Computed values

InAl3Ga3P4Sb3 [Cm], -3% biaxial strain in the (001) plane / r2SCAN (remark: without LO-TO splitting) / highest zone-center phonon frequency: 451 cm⁻¹
BaY2Te4 [Cmcm] / r²SCAN+rVV10 / rms displacement at 298 K (Ba, a): 0.098 Å / rms displacement at 298 K (Ba, b): 0.134 Å / rms displacement at 298 K (Ba, c): 0.147 Å / rms displacement at 298 K (Y, a): 0.100 Å / rms displacement at 298 K (Y, b): 0.108 Å / rms displacement at 298 K (Y, c): 0.109 Å
monoclinic intermetallic CoCu2Al4 [C2/m], Ni incorporated on the Cu sublattice (Ni_Cu), 1 out of 10 / PBEsol / substitution energy: -0.74 eV
trigonal Ba2(CN2)F2 [P-3m1] / HSE06 / calculated least direct gap: 4.81 eV / calculated band gap with spin-orbit coupling: 4.70 eV
triclinic Ba16BiAl31O64 (barium bismuth aluminum oxide) [P1] / r2SCAN / density: 4.23 g/cm³ / energy above competing phases: 12 meV/atom / cohesive energy: 6.20 eV/atom
trigonal PbZn3SSe3 [P3m1], at the lattice parameters of CdZn3SSe3 / DSH / calculated band gap: 2.03 eV
monoclinic Ti2RhIrAs2 (titanium rhodium iridium arsenide) [Pm], N incorporated on the As sublattice (N_As), 1b site (0.12, 0.5, 0.88) / HSE06 / transition level above valence band (-3/-4): 1.31 eV / transition level below conduction band (-3/-4): 0.42 eV
Nb5Mo [P4/mmm] / r²SCAN+rVV10 / volume: 17.4 Å³ per atom
tetragonal calcium carbide [I4/mmm] / PBE / calculated least direct gap: 2.39 eV
rhombohedral intermetallic Sr2Ni2Cu15 [R-3m] / r2SCAN / nearest neighbours (Ni–Ni): 2.34 Å / nearest neighbours (Cu–Cu): 2.43 Å / nearest neighbours (Sr–Ni): 3.06 Å
orthorhombic Li2AgAuSnS4 [I222] / PBEsol (remark: doubtful) / hole mass (harmonic mean over directions): 0.925 m_e
Gd1.25La0.75Sn2O7 [Fd-3m], random alloy / r2SCAN / formation energy: -2.81 eV per atom
triclinic Bi2O(SO4)2 [P-1], free holes / r²SCAN + SOC (remark: The holes are so heavy that they may hop rather than move in bands, which the calculation assumes) / Seebeck coefficient at 600 K (doping 1e+18 per cm³): 771 μV/K / Seebeck coefficient at 600 K (doping 1e+19 per cm³): 573 μV/K / Seebeck coefficient at 600 K (doping 1e+20 per cm³): 375 μV/K / Seebeck coefficient at 600 K (doping 1e+21 per cm³): 180 μV/K
AgSbF6 [P-31c] / r2SCAN / electron density of states mass: 0.62 m_e / effective density of conduction states at 300 K: 1.2e+19 per cm³ / distance to the next conduction band: 1.02 eV / hole mass: 14 m_e / hole density of states mass: 23 m_e / effective density of valence states at 300 K: 2.8e+21 per cm³
rhombohedral ScIn2CrO6 (scandium indium chromium oxide) [R3], for T = 600 K / r²SCAN+U / lattice thermal conductivity (a): 5.5 W/(m K) / lattice thermal conductivity (b): 5.5 W/(m K) / lattice thermal conductivity (c): 5.5 W/(m K)
BiCuW2O8 [P-1] / r²SCAN + SOC (remark: The undoped crystal's own electrons and holes change the coefficient by 10 μV/K or more up to 10¹⁸ per cm³ at 600 K and up to 10¹⁹ at 900 K, and the second set's often at heavier doping and lower temperature too. Those values, of which some even have their sign reversed, hang on the gap, and on giving electrons and holes the same relaxation time. r2SCAN usually makes a gap too narrow. HSE06 gives these bands a gap of 1.81 eV; The holes are so heavy that they may hop rather than move in bands, which the calculation assumes) / undoped Seebeck coefficient (600 K): -599 μV/K / undoped Seebeck coefficient (900 K): -426 μV/K
tetragonal K5AgO2Te [P4/mmm] / HSE06 / calculated band gap: 2.68 eV
monoclinic intermetallic CuAgGa [C2/m] / r2SCAN / mean Bader charge (Cu): -0.11 e / mean Bader charge (Ag): -0.12 e / mean Bader charge (Ga): 0.23 e
AlGaN2(0001) covered by YC2 / r²SCAN with HSE06 band edges (remark: this method failed its lab check) / electron barrier: 1.06 eV / hole barrier: 3.12 eV
tetragonal Ti9Ni2Ru18B8 (titanium nickel ruthenium boride) [P4/mbm] / r2SCAN / states at the Fermi level: 0.43 per eV per atom
rhombohedral AgBiP2Se6 [R-3] / r²SCAN+rVV10 / electrons per atom (filled shells, Ag 4d): 9.9 / band centre from the valence band top (filled shells, Ag 4d): -3.04 eV / electrons per atom (filled shells, Bi 6s): 2.0 / band centre from the valence band top (filled shells, Bi 6s): -10.42 eV / electrons per atom (filled shells, Bi 6p): 2.3 / electrons per atom (filled shells, P 3p): 3.0
orthorhombic intermetallic TaAg [Cmme] / r2SCAN / lattice constant a: 3.554 Å / lattice constant b: 4.379 Å / lattice constant c: 9.058 Å / density: 13.61 g/cm³ / mean distance to the nearest neighbour: 2.820 Å / mean distance from Ta to its 14 nearest neighbours: 3.032 Å
In3GaSbAs3 [Amm2], +1.2% biaxial strain in the (100) plane / r2SCAN / energy relative to the unstrained cell: 2.680 meV/atom / mean in-plane stress, positive in tension: 1.248 GPa
MoO3 [P63] / rSCAN / mean electron effective mass: 1.12 electron masses